According to r²SCAN+rVV10, Na₂DyScSe₄ (R3̄m) has a unit cell volume (hexagonal axes) of 571.4 Å³ and a number of formula units Z of 3.